Simulation summary

Q: What does HSE06 hybrid DFT give for the complex formed by a Ti dopant on an Al site and an O dopant on a N site in aluminium nitride (AlN)?
A: The (2+/+) double donor level above the valence band is 2.50 eV, the (2+/+) double donor level below the conduction band is 3.10 eV, the (+/0) donor level above the valence band is 4.05 eV, the donor ionization energy (+/0) is 1.55 eV, the acceptor ionization energy (0/-) is 5.29 eV and the (0/-) acceptor level below the conduction band is 0.31 eV.

Task: estimate the r²SCAN with HSE06 band edges result for interstitial H in Ba2ZnF6 (I4/mmm).
Answer: (+/-) transition level above the valence band 4.50 eV and (+/-) transition level below the conduction band 2.83 eV

Task: estimate the HSE06 hybrid DFT result for the complex formed by a Li dopant on a Mg site and a B dopant on a Mg site in magnesium monoxide (MgO) (remark: at or just beyond a band edge in HSE06).
Answer: (-/2-) double acceptor level above the valence band 6.56 eV and (-/2-) double acceptor level below the conduction band -0.02 eV

Task: estimate the HSE06 hybrid DFT result for Si on Y's site next to Zr on Y's site in cubic Y2O3 (Ia-3).
Answer: (3+/2+) triple donor level above the valence band 0.51 eV, (3+/2+) triple donor level below the conduction band 5.14 eV, (2+/0) transition level above the valence band 4.34 eV, (2+/0) transition level below the conduction band 1.32 eV, acceptor ionization energy (0/-) 5.07 eV and (0/-) acceptor level below the conduction band 0.59 eV

Task: estimate the HSE06 hybrid DFT result for a La dopant on a Sr site in SrY2S4 (Pnma, #62).
Answer: (+/0) donor level above the valence band 2.73 eV and donor ionization energy (+/0) 0.03 eV

Task: estimate the r²SCAN with HSE06 band edges result for Dy on Cu's site in Cu3N (Pm-3m) (remark: further charges may be stable; 4f levels left out).
Answer: (2+/+) double donor level above the valence band 0.79 eV, (2+/+) double donor level below the conduction band 0.07 eV, (+/0) donor level above the valence band 0.85 eV and donor ionization energy (+/0) 0.02 eV

Q: What does r²SCAN with HSE06 band edges give for a Sr dopant on an Ag site in β-silver bismuth diselenide (remark: further charges may be stable)?
A: The (+/0) donor level above the valence band is 0.72 eV and the donor ionization energy (+/0) is 0.00 eV.

Q: What does HSE06 hybrid DFT give for a vacant Br site in Cs3B6H12Se4Br (P63mc, #186) (remark: further charges may be stable)?
A: The (+/0) donor level above the valence band is 4.25 eV and the donor ionization energy (+/0) is 1.37 eV.